According to r2SCAN + SOC, holes in SrBe3O4 (strontium beryllium oxide) [P-62c] has a highest power factor over relaxation time (300 K) of 15 ×10¹⁰ W/(m K² s) and a highest power factor over relaxation time (600 K) of 33 ×10¹⁰ W/(m K² s). At the r2SCAN + SOC level, CB electrons in beta-barium metaphosphate shows a highest power factor over relaxation time (300 K) of 2.9 ×10¹⁰ W/(m K² s), a highest power factor over relaxation time (600 K) of 8.2 ×10¹⁰ W/(m K² s) and a highest power factor over relaxation time (900 K) of 14 ×10¹⁰ W/(m K² s). According to r2SCAN + SOC, holes in calcium titanium sulfide [Pnma] (remark: The undoped crystal's own electrons and holes change the coefficient by 10 μV/K or more up to 10¹⁸ per cm³ at 600 K and up to 10¹⁹ at 900 K, and the second set's often at heavier doping and lower temperature too. Those values, of which some even have their sign reversed, hang on the gap, and on giving electrons and holes the same relaxation time. r2SCAN usually makes a gap too narrow. HSE06 gives these bands a gap of 1.00 eV) has a highest power factor over relaxation time (300 K) of 6.9 ×10¹⁰ W/(m K² s), a highest power factor over relaxation time (600 K) of 23 ×10¹⁰ W/(m K² s) and a highest power factor over relaxation time (900 K) of 39 ×10¹⁰ W/(m K² s). According to r2SCAN + SOC, electrons in AgCuInGaTe4 [I-4] (remark: The undoped crystal's own electrons and holes change the coefficient by 10 μV/K or more up to 10¹⁸ per cm³ at 900 K, and the second set's often at heavier doping and lower temperature too. Those values hang on the gap, and on giving electrons and holes the same relaxation time. r2SCAN usually makes a gap too narrow. HSE06 gives these bands a gap of 0.90 eV) has a highest power factor over relaxation time (300 K) of 3.1 ×10¹⁰ W/(m K² s), a highest power factor over relaxation time (600 K) of 12 ×10¹⁰ W/(m K² s) and a highest power factor over relaxation time (900 K) of 27 ×10¹⁰ W/(m K² s). According to r2SCAN + SOC, holes in intermetallic NaBaBi [P-62m] (remark: The undoped crystal's own electrons and holes change the coefficient by 10 μV/K or more up to 10¹⁸ per cm³ at 600 K and up to 10¹⁹ at 900 K, and the second set's often at heavier doping and lower temperature too. Those values, of which some even have their sign reversed, hang on the gap, and on giving electrons and holes the same relaxation time. r2SCAN usually makes a gap too narrow. HSE06 gives these bands a gap of 0.47 eV) has a highest power factor over relaxation time (with a coefficient of at least 100 microvolt per K, 300 K) of 2.8 ×10¹⁰ W/(m K² s). According to HSE06 + SOC, holes in CaZnGe (calcium zinc germanide) [P6_3/mmc] has a highest power factor over relaxation time (300 K) of 2.4 ×10¹⁰ W/(m K² s), a highest power factor over relaxation time (600 K) of 7.8 ×10¹⁰ W/(m K² s) and a highest power factor over relaxation time (900 K) of 14 ×10¹⁰ W/(m K² s). According to r2SCAN + SOC, holes in RbLiCrO4 (rubidium lithium chromium oxide) [P31c] has a highest power factor over relaxation time (300 K) of 19 ×10¹⁰ W/(m K² s), a highest power factor over relaxation time (600 K) of 24 ×10¹⁰ W/(m K² s) and a highest power factor over relaxation time (900 K) of 22 ×10¹⁰ W/(m K² s). At the r2SCAN + SOC level, CB electrons in Pb2HgO2Cl2 [C2/m] shows a highest power factor over relaxation time (300 K) of 9.2 ×10¹⁰ W/(m K² s), a highest power factor over relaxation time (600 K) of 26 ×10¹⁰ W/(m K² s) and a highest power factor over relaxation time (900 K) of 41 ×10¹⁰ W/(m K² s). At the r2SCAN + SOC level, holes in niobium monoarsenide [I4_1md] (remark: The undoped crystal's own electrons and holes change the coefficient by 10 μV/K or more up to 10²⁰ per cm³ at 300 K, up to 10²⁰ at 600 K and up to 10²¹ at 900 K, and the second set's often at heavier doping and lower temperature too. Those values, of which some even have their sign reversed, hang on the overlap, and on giving electrons and holes the same relaxation time. r2SCAN can close a real gap. HSE06 gives these bands no gap) shows a highest power factor over relaxation time (300 K) of 20 ×10¹⁰ W/(m K² s), a highest power factor over relaxation time (600 K) of 33 ×10¹⁰ W/(m K² s) and a highest power factor over relaxation time (900 K) of 31 ×10¹⁰ W/(m K² s). According to HSE06 + SOC, CB electrons in Ba2MgO3 (barium magnesium oxide) [C2/c] has a highest power factor over relaxation time (300 K) of 12 ×10¹⁰ W/(m K² s), a highest power factor over relaxation time (600 K) of 27 ×10¹⁰ W/(m K² s) and a highest power factor over relaxation time (900 K) of 43 ×10¹⁰ W/(m K² s). At the HSE06 + SOC level, holes in Sr2TiSnO6 [C2/m] shows a highest power factor over relaxation time (300 K) of 26 ×10¹⁰ W/(m K² s), a highest power factor over relaxation time (600 K) of 52 ×10¹⁰ W/(m K² s) and a highest power factor over relaxation time (900 K) of 67 ×10¹⁰ W/(m K² s). According to HSE06 + SOC, electrons in WO3 [P-421m] has a highest power factor over relaxation time (300 K) of 13 ×10¹⁰ W/(m K² s), a highest power factor over relaxation time (600 K) of 28 ×10¹⁰ W/(m K² s) and a highest power factor over relaxation time (900 K) of 42 ×10¹⁰ W/(m K² s). At the HSE06 + SOC level, holes in SbO(PO4) [C2/c] shows a highest power factor over relaxation time (300 K) of 13 ×10¹⁰ W/(m K² s), a highest power factor over relaxation time (600 K) of 20 ×10¹⁰ W/(m K² s) and a highest power factor over relaxation time (900 K) of 22 ×10¹⁰ W/(m K² s). According to r2SCAN + SOC, electrons in LaPdP [P63/mmc] (remark: The undoped crystal's own electrons and holes change the coefficient by 10 μV/K or more up to 10²¹ per cm³ at 300 K, up to 10²¹ at 600 K and up to 10²¹ at 900 K, and the second set's often at heavier doping and lower temperature too. Those values hang on the overlap, and on giving electrons and holes the same relaxation time. r2SCAN can close a real gap. HSE06 gives these bands no gap) has a highest power factor over relaxation time (600 K) of 3.3 ×10¹⁰ W/(m K² s) and a highest power factor over relaxation time (900 K) of 5.9 ×10¹⁰ W/(m K² s). According to HSE06 + SOC, CB electrons in SnICl [Pnma] has a highest power factor over relaxation time (300 K) of 10 ×10¹⁰ W/(m K² s), a highest power factor over relaxation time (600 K) of 27 ×10¹⁰ W/(m K² s) and a highest power factor over relaxation time (900 K) of 42 ×10¹⁰ W/(m K² s). According to HSE06 + SOC, holes in thoreaulite (SnTa2O6) has a highest power factor over relaxation time (300 K) of 6.9 ×10¹⁰ W/(m K² s), a highest power factor over relaxation time (600 K) of 14 ×10¹⁰ W/(m K² s) and a highest power factor over relaxation time (900 K) of 20 ×10¹⁰ W/(m K² s). According to r2SCAN + SOC, CB electrons in BaAu2SnSeS3 [P1] (remark: The undoped crystal's own electrons and holes change the coefficient by 10 μV/K or more up to 10¹⁸ per cm³ at 900 K, and the second set's often at heavier doping and lower temperature too. Those values hang on the gap, and on giving electrons and holes the same relaxation time. r2SCAN usually makes a gap too narrow. HSE06 gives these bands a gap of 1.42 eV) has a highest power factor over relaxation time (with a coefficient of at least 100 microvolt per K, 300 K) of 2.6 ×10¹⁰ W/(m K² s) and a highest power factor over relaxation time (with a coefficient of at least 100 microvolt per K, 600 K) of 9.9 ×10¹⁰ W/(m K² s). At the r2SCAN + SOC level, CB electrons in NaGe2N3 [Cmc2_1] shows a highest power factor over relaxation time (300 K) of 2.2 ×10¹⁰ W/(m K² s), a highest power factor over relaxation time (600 K) of 6.0 ×10¹⁰ W/(m K² s) and a highest power factor over relaxation time (900 K) of 11 ×10¹⁰ W/(m K² s). According to HSE06, CB electrons in zircon-type terbium orthovanadate has a highest power factor over relaxation time (300 K) of 4.3 ×10¹⁰ W/(m K² s), a highest power factor over relaxation time (600 K) of 12 ×10¹⁰ W/(m K² s) and a highest power factor over relaxation time (900 K) of 20 ×10¹⁰ W/(m K² s). At the r2SCAN + SOC level, CB electrons in rock-salt terbium(III) nitride (remark: The undoped crystal's own electrons and holes change the coefficient by 10 μV/K or more up to 10¹⁹ per cm³ at 600 K and up to 10¹⁹ at 900 K, and the second set's often at heavier doping and lower temperature too. Those values hang on the gap, and on giving electrons and holes the same relaxation time. r2SCAN usually makes a gap too narrow. In the DFT code and without spin-orbit coupling, HSE06 gives these bands a gap of 0.79 eV) shows a highest power factor over relaxation time (300 K) of 8.6 ×10¹⁰ W/(m K² s), a highest power factor over relaxation time (600 K) of 23 ×10¹⁰ W/(m K² s) and a highest power factor over relaxation time (900 K) of 41 ×10¹⁰ W/(m K² s).